AuAlAsCl [R3m, #160] by PBEsol+D3(BJ) → cell volume (hexagonal axes) 281.0 Å³, number of formula units Z 3, volume per atom 23.42 Å³
PdAg2Au [F-43m, #216] by r2SCAN meta-GGA → cell volume (16 atoms) 268.5 Å³
magnesium hexafluorozirconate [P312, #149] by r2SCAN meta-GGA → cell volume (Z = 1) 129.8 Å³
La5Sb4P [R3m, #160] by r2SCAN+rVV10 → cell volume (hexagonal axes) 3991 Å³, number of atoms in the cell 120, volume per atom 33.26 Å³
BaCaHgBi2 [Cmc21, #36] by r2SCAN+rVV10 → cell volume 682.8 Å³, number of atoms in the cell 20, volume per atom 34.14 Å³
Cs2NiPo2 [Immm, #71] by r2SCAN meta-GGA → cell volume (Z = 2) 401.0 Å³
CdCu2ZnO4 [P-42m] by r2SCAN meta-GGA → cell volume 92.13 Å³, number of formula units Z 1
Sr4Bi2O [I4/mmm, #139] by DFT (PBEsol) → cell volume 431.5 Å³, number of formula units Z 2
double perovskite Sr2AlTaO6 [Fm-3m] by PET-MAD-S 1.6+D3(BJ) (machine-learned potential) → cell volume (40 atoms) 467.8 Å³
B3GaP4 [P3m1] by DFT (PBEsol) → cell volume (Z = 1) 106.9 Å³
Cd6S4TeSe [C222, #21] by Stillinger-Weber (force field) → cell volume (Z = 2) 641.1 Å³
AuGaTe2 [I-42d, #122] by r2SCAN+rVV10 → cell volume (16 atoms) 475.5 Å³
NiGa3 [P-3m1] by r2SCAN meta-GGA → cell volume (Z = 1) 63.76 Å³
α′-Ag3In by OFR2 → cell volume (4 atoms) 71.45 Å³
CdBe4SSe4 [Imm2] by PBEsol+U → cell volume 365.8 Å³, number of atoms in the cell 20, volume per atom 18.29 Å³
CsAmMo2O8 [Pccm, #49] by r2SCAN meta-GGA → cell volume (Z = 2) 401.8 Å³
NbCr3C4 [Pmmm, #47] by DFT (PBE) → cell volume 75.31 Å³, number of formula units Z 1, volume per atom 9.414 Å³
Hf6SiAs2 [P3, #143] by MACE-MPA-0 (machine-learned potential) → cell volume 339.3 Å³, number of atoms in the cell 18
Cu2HgSiTe4 [Pmn21, #31] by r2SCAN meta-GGA → cell volume 448.3 Å³, number of formula units Z 2, volume per atom 28.02 Å³
CaAl2ZrO6 [R32, #155] by r2SCAN meta-GGA → cell volume (hexagonal axes) 294.6 Å³, number of formula units Z 3
Hf4Fe4Co2Rh2AlIn3 [Fmm2, #42] by DFT (PBEsol) → cell volume 938.0 Å³, number of formula units Z 4
Gd2Co3Be [R-3m] by r2SCAN meta-GGA → cell volume (hexagonal axes, 18 atoms) 281.9 Å³
rock-salt sodium bromide [Fm-3m, #225] by DFT (PBEsol) → cell volume 209.0 Å³, number of atoms in the cell 8
Sn4SiGe3 [R3m, #160] by DFT-LDA → cell volume (hexagonal axes) 646.4 Å³, number of atoms in the cell 24